Calculated properties

crystal; space group; theory; result
Ba2ScBiO6; Fm-3m; MACE-MPA-0 (machine-learned potential); "conventional cell volume 611.4 Å³; number of atoms in the cell 40"
CaAuSb; F-43m; DFT-r2SCAN; unit cell volume (12 atoms) 309.6 Å³
PbSeTe4Zn4; #160; DFT (LDA); "conventional cell volume (hexagonal axes) 862.0 Å³; number of atoms in the cell 30"
intermetallic TiMnAl2; #123; PET-OMat-S (machine-learned potential); "cell volume (4 atoms) 58.75 Å³; volume per atom 14.69 Å³"
Na2MnNiF6; R-3; PBE+U; "unit cell volume (hexagonal axes, Z = 3) 386.1 Å³; volume per atom 12.87 Å³"
lanthanum magnesium nickel nitride LaMgNiN3; #129; DFT-r2SCAN; cell volume V (12 atoms) 160.8 Å³
CCdN2; #166; DFT-r2SCAN; "unit-cell volume (hexagonal axes) 159.7 Å³; number of atoms in the cell 12; volume per atom 13.31 Å³"
GeO4Zr; #65; DFT-PBEsol; "volume of the conventional unit cell 133.6 Å³; number of atoms in the cell 12; volume per atom 11.13 Å³"